Computed values

K₂BiCu₄O₈ [No. 13] / r²SCAN (remark: the magnetic order is undecided) / magnetic moment: 1.00 μB/formula unit